[r²SCAN+rVV10] CaTl₄Br₆ (P4/mnc): unit cell volume = 699.6 Å³, number of atoms in the cell = 22
[BLYP] Mg₄CuIr (P4/mmm): unit cell volume = 127.1 Å³, number of formula units Z = 1
[DFT (LDA)] Al₂MgGeO₆ (P3̄m1): unit cell volume (Z = 1) = 102.1 Å³
[r²SCAN+rVV10] Pt₂H (P4̄m2): unit cell volume (Z = 1) = 34.23 Å³, volume per atom = 11.41 Å³
[r²SCAN+rVV10] ordered RhIn₀.₇₅Ga₀.₂₅ (Im3̄m): unit cell volume (16 atoms) = 249.6 Å³, volume per atom = 15.60 Å³
[DFT (PBEsol)] KClF₆ (R3̄): unit cell volume (hexagonal axes, Z = 3) = 353.9 Å³, volume per atom = 14.75 Å³
[DFT (PBEsol)] Au₈NbTi (P4/m): unit cell volume (Z = 1) = 167.4 Å³, volume per atom = 16.74 Å³
[DFT (r2SCAN)] FeLaO₃ (R3m): unit cell volume (hexagonal axes, Z = 3) = 180.7 Å³, volume per atom = 12.05 Å³
[DFT (r2SCAN)] Pt₃Ca₄ (I4̄3d): unit cell volume (Z = 4) = 663.0 Å³
[DFT (r2SCAN)] Zn₅PtPd₃Rh (R3m): unit cell volume (hexagonal axes) = 413.7 Å³, number of atoms in the cell = 30
[DFT (r2SCAN)] Ru₂ScSi₂ (I4/mmm): unit cell volume (10 atoms) = 156.7 Å³, volume per atom = 15.67 Å³
[r²SCAN+U] ZnCoO(PO4) (P-1): unit cell volume = 173.4 Å³, number of formula units Z = 2